RbBa2O6At [R-3, rhombohedral] by DFT (PBEsol) → unit cell volume (hexagonal axes, Z = 3) 544.9 Å³, volume per atom 18.16 Å³
Hf3SnZr4S16 (hafnium tin zirconium sulfide) [C2/m, monoclinic] by rev-vdW-DF2 → unit cell volume (48 atoms) 1062 Å³
Cu8NiV7O32 [Cm] by r2SCAN+U+rVV10 → unit cell volume (Z = 2) 1012 Å³
Fr3CsPt2H4 (francium cesium platinum hydride) [Amm2, orthorhombic] by HISS → unit cell volume (Z = 2) 550.3 Å³, volume per atom 27.52 Å³
Hf2VRu3Si3 (hafnium vanadium ruthenium silicide) [Amm2, orthorhombic] by DFT (PBEsol) → unit cell volume (18 atoms) 263.2 Å³
Ti-Ta-Mo compound TiTa2Mo6 [P-31m, trigonal] by PET-OMat-S (machine-learned potential) → unit cell volume 146.6 Å³, number of atoms in the cell 9
Ta-Ti-W compound Ta4Ti3W [P4/mmm, tetragonal] by DFT (PBEsol) → unit cell volume (Z = 1) 134.7 Å³, volume per atom 16.84 Å³
Zr8O15 (zirconium oxide) [Pmm2, orthorhombic] by r2SCAN meta-GGA → unit cell volume (23 atoms) 269.6 Å³
Ba2MgCdZn2Se6 [C2/m, monoclinic] by DFT (PBEsol) → unit cell volume (24 atoms) 598.5 Å³
Zn2Ge5(NH2)4S10 [I-4, tetragonal] by HSE06 hybrid DFT → unit cell volume (58 atoms) 1826 Å³
wurtzite GaAs [P63mc, hexagonal] by PET-MAD-S 1.6+D3(BJ) (machine-learned potential) → unit cell volume (Z = 2) 89.86 Å³
KNaGa2Al2 [P4mm] by r2SCAN meta-GGA → unit cell volume 147.6 Å³, number of formula units Z 1
ScAlN2 (scandium aluminum nitride) [P4/nmm, tetragonal] by r2SCAN meta-GGA → unit cell volume 80.13 Å³, number of formula units Z 2
BaSrC3 (barium strontium carbide) [P-1, triclinic] by r2SCAN meta-GGA → unit cell volume (10 atoms) 189.8 Å³
Ti4As5 [P-3m1] by r2SCAN meta-GGA → unit cell volume (Z = 1) 166.2 Å³
CsRbMgSe2 [I-4m2] by vdW-DF3-opt2 → unit cell volume (10 atoms) 359.7 Å³, volume per atom 35.97 Å³